Formula  Symmetry  System  Functional  Electronic specific heat coefficient Cel/T [mJ/(mol K²)]
RuAl8  I4/mmm  -  PBEsol+DMFT  9.801
Ti3Ga  Pm-3m  -  PBEsol+DMFT  10.796
NbNi2Al3  P4/mmm  -  PBEsol+DMFT  5.670
Mg4Rh2PtAu  R-3m  -  PBEsol+DMFT  2.872
Y2Ni2Te  P-6m2  -2% biaxial strain in the (0001) plane  PBEsol+DMFT  15.515
WMoGe2Si2  Amm2  -  PBEsol+DMFT  1.410
BaCo2Ge2(1 0 0) surface  I4/mmm  4.0 Å film  PBEsol+DMFT  15.675
IrNiCu  I4mm  -  PBEsol+DMFT  11.559
CoPt5  P-62m  -  PBEsol+DMFT  75.66
Al2TaNbS8  Immm  -  PBEsol+DMFT  3.58
Hf2Rh6C  Fm-3m  -  PBEsol+DMFT  17.217
NiPt7Cu  Imm2  -  PBEsol+DMFT  43.821
NbGaO2  R-3m  -  PBEsol+DMFT  2.960
Nb2Al  I4/mmm  -  PBEsol+DMFT  9.807
Ti3IrCo2(10-10) surface  P-3m1  3.7 Å film  PBEsol+DMFT  18.450
TiV2WN4  P3m1  on the lattice of TiTa2WN4  PBEsol+DMFT  6.648
NiCu2Al  P4/mmm  -  PBEsol+DMFT  5.396
CrCo2  P21/m  -  PBEsol+DMFT  10.524
PdPt2Si4  R-3m  -1.6% biaxial strain in the (0001) plane  PBEsol+DMFT  5.607
Hf2ZrTiN4  P-6m2  -  PBEsol+DMFT  5.464
TaPd2Cu  P4/mmm  -  PBEsol+DMFT  5.020
Ti3Mn5Co3Zn  P3m1  -  PBEsol+DMFT  64.24
ScNi4As2(0 0 1) surface  P42/mnm  3.7 Å film  PBEsol+DMFT  21.084
Mo2Mn2FeCoGa2  P-4m2  -  PBEsol+DMFT  23.560